First-principles data

Crystal, Symmetry, Method, Result
Sn4Sr5, C2/m, r2SCAN, shear modulus G 22.3 GPa; Young modulus 54.4 GPa; ν 0.22; density ρ 4.68 g/cm3; bulk modulus of elasticity 31.9 GPa; elastic anisotropy index Aᵁ 0.53
filled skutterudite Fe4SrSb12, -, r2SCAN, shear modulus G 52 GPa